First-principles data

Calculations on K(NH3)2Br (space group C2/c) with r2SCAN+rVV10 yield a unit cell volume (40 atoms) of 500.0 Å³ and a volume per atom of 12.50 Å³.

Calculations on hexagonal TlAg3Pd2Ra3 (space group P-62m) with r²SCAN yield a unit cell volume of 263.2 Å³ and a number of formula units Z of 1.

Calculations on monoclinic ZnSr2I6 (space group C2/m) with r²SCAN yield a unit cell volume of 3311 Å³, a number of formula units Z of 8 and a volume per atom of 45.99 Å³.

Calculations on hexagonal BaAs2 (space group P6/mmm) with PW91 yield a unit cell volume (Z = 1) of 87.13 Å³.

With PBEsol, we obtain for lonsdaleite Si a unit cell volume (4 atoms) of 80.43 Å³.

With r²SCAN, we obtain for monoclinic Mo2Y5S12 (space group C2/m) a unit cell volume (38 atoms) of 865.3 Å³.

With r²SCAN, we obtain for YNi4 (space group C2/m) a unit cell volume (30 atoms) of 405.6 Å³.

With PET-OMat-S (machine-learned potential), we obtain for rhombohedral LiInS (space group R-3m) a unit cell volume (hexagonal axes) of 906.1 Å³ and a number of formula units Z of 12.

With SCAN0, we obtain for tetragonal MgLiNaSe2 (space group I-4m2) a unit cell volume of 228.3 Å³, a number of formula units Z of 2 and a volume per atom of 22.83 Å³.

With optB86b-vdW, we obtain for orthorhombic GaSI (space group Pnnm) a unit cell volume (12 atoms) of 372.6 Å³.

With r2SCAN+SOC, we obtain for hexagonal SnGaV4C2 (space group P-6m2) a unit cell volume of 100.3 Å³ and a number of atoms in the cell of 8.

Calculations on trigonal ZrYSbO6 (space group P-31c) with PBEsol yield a unit cell volume of 238.3 Å³ and a number of atoms in the cell of 18.

Calculations on monoclinic BiBaBS4 (space group C2/m) with r²SCAN yield a unit cell volume of 715.7 Å³ and a number of formula units Z of 4.

Calculations on cubic AuScSr2O6 (space group Fm-3m) with HSE06 yield a unit cell volume (Z = 4) of 512.8 Å³.

With PBE, we obtain for orthorhombic WTaTe4 (space group Pmn21) a unit cell volume (Z = 2) of 332.4 Å³.

Calculations on tetragonal Al2Mo2Ti (space group P4/mbm) with MS-B86bl yield a unit cell volume of 155.6 Å³, a number of atoms in the cell of 10 and a volume per atom of 15.56 Å³.

Calculations on orthorhombic Bi3AuCu2Mg6 (space group Immm) with HISS yield a unit cell volume (Z = 2) of 536.5 Å³ and a volume per atom of 22.35 Å³.

With r2SCAN+U, we obtain for monoclinic MnBaP2O7 (space group P21/c) a unit cell volume of 619.5 Å³ and a number of atoms in the cell of 44.

With PBEsol, we obtain for double perovskite SmNaCs2Cl6 a unit cell volume of 1241 Å³ and a number of atoms in the cell of 40.

With r²SCAN, we obtain for hexagonal Ru12La2Si7 (space group P-6) a unit cell volume of 318.4 Å³ and a number of formula units Z of 1.

With HISS, we obtain for tetragonal AgPtHf (space group I4mm) a unit cell volume (Z = 2) of 106.2 Å³ and a volume per atom of 17.71 Å³.

With r²SCAN, we obtain for Li3ClI2 (space group Imm2) a unit cell volume of 339.7 Å³ and a number of formula units Z of 2.

With Vashishta (force field), we obtain for monoclinic SiO2 (space group Cc) a unit cell volume (Z = 8) of 346.2 Å³.

With PET-OMat-S (machine-learned potential), we obtain for monoclinic InAlSc2N4 (space group Cm) a unit cell volume of 178.5 Å³ and a number of atoms in the cell of 16.

Calculations on orthorhombic SnP2S6 (space group Pnn2) with r2SCAN+rVV10 yield a unit cell volume of 395.6 Å³ and a number of formula units Z of 2.

With MACE-MPA-0 (machine-learned potential), we obtain for tetragonal Al3Co4Si (space group P4/mmm) a unit cell volume of 90.13 Å³, a number of atoms in the cell of 8 and a volume per atom of 11.27 Å³.

Calculations on monoclinic InScYN3 (space group C2/m) with r²SCAN yield a unit cell volume of 311.3 Å³ and a number of atoms in the cell of 24.

Calculations on LiCaMgAsTe (space group P3m1) with r²SCAN yield a unit cell volume (5 atoms) of 123.5 Å³.

Calculations on monoclinic Dy2O4 (space group C2/m) with r²SCAN yield a unit cell volume (12 atoms) of 153.1 Å³.

With r²SCAN, we obtain for Hf2BSe MAX phase a unit cell volume of 135.1 Å³ and a number of atoms in the cell of 8.

Calculations on orthorhombic Ga2ScN3 (space group Immm) with r²SCAN yield a unit cell volume (12 atoms) of 122.1 Å³.

With r²SCAN, we obtain for monoclinic Ba2Pt2Au2BiAsSn2 (space group Pm) a unit cell volume of 249.1 Å³, a number of atoms in the cell of 10 and a volume per atom of 24.91 Å³.